DFT results

thallium tetrafluoroaluminate (001) deposited on tin monoxide (001) | r2SCAN+rVV10 | ideal work of separation: 0.19 J m⁻² | shortest nearest-neighbor distance across the interface: 3.77 angstrom | interface dipole potential step ΔV: -0.07 eV
In3AsSe3 (Pmn21), electrons | r2SCAN with spin–orbit coupling (remark: The undoped crystal's own electrons and holes change the coefficient by 10 μV/K or more up to 10¹⁸ per cm³ at 900 K, and the second set's often at heavier doping and lower temperature too. Those values hang on the gap, and on giving electrons and holes the same relaxation time. r2SCAN usually makes a gap too narrow. HSE06 gives these bands a gap of 1.01 eV) | S (900 K, doping 1e+18 cm⁻³): -269 uV/K | S (900 K, doping 1e+19 cm⁻³): -185 uV/K | S (900 K, doping 1e+20 cm⁻³): -67 uV/K
MgAu<sub>10</sub> (No. 12) | r2SCAN | absorption cross section per unit volume of a small sphere in water from 400 to 700 nm: 30 μm²/μm³ | absorption cross section per unit volume of a small sphere in water from 700 to 1350 nm: 1.2 μm²/μm³
Mg<sub>2</sub>Pt<sub>3</sub>Ge (No. 194) | r2SCAN | mean atoms-in-molecules (AIM) charge on Mg: 1.63 e | mean atoms-in-molecules (AIM) charge on Pt: -1.24 e | mean atoms-in-molecules (AIM) charge on Ge: 0.44 e
UVC<sub>2</sub> (No. 62) | r2SCAN | bandgap calculated with spin–orbit coupling (SOC): 0.00 eV
PdPtCuZn (No. 216) | r2SCAN | E<sub>f</sub>: -0.43 eV/atom
Ga2TaNbO8 (P2) | PBEsol | theoretical electronic band gap: 3.24 eV
LiFe<sub>6</sub>Ge<sub>5</sub> (No. 166) | r2SCAN | DOS at E<sub>F</sub>: 0.41 per eV per atom
Pd<sub>2</sub>Zn<sub>3</sub>Al<sub>2</sub> (No. 12) | r2SCAN | DOS at E<sub>F</sub>: 0.18 per eV per atom
AgZn<sub>2</sub>InPo<sub>4</sub> (No. 121) | Boltzmann equation in r2SCAN | wave-like tunneling fraction of the lattice thermal conductivity at 300 K from the Boltzmann transport equation with r2SCAN: 2.97 % | average phonon broadening relative to mode frequency at 300 K from the BTE with the r2SCAN functional: 2.24 %
Zr<sub>3</sub>As<sub>4</sub> (No. 220) | SevenNet-l3i5 (machine-learned potential) | frequency of the lowest Γ-point optical mode (negative values denote imaginary frequencies): 56.37 cm^-1
WMoC (No. 14) | r2SCAN | EFG V<sub>zz</sub> (W): -17.3 ×10²¹ V/m² | W-site field-gradient asymmetry parameter: 0.40 | EFG V<sub>zz</sub> (Mo): -5.08 ×10²¹ V/m² | Mo-site field-gradient asymmetry parameter: 0.58 | absolute value of the nuclear quadrupole coupling constant of molybdenum: 2.70 MHz | highest-frequency Mo NQR line: 0.766 MHz